Calculated properties

r²SCAN+U gives Sr3MnTi2O9 (P-3m1, #164) (T = 600 K) a κL,a of 4.2 W/m·K, a κL,b of 4.2 W/m·K and a lattice thermal conductivity along the c axis of 4.1 W/m·K.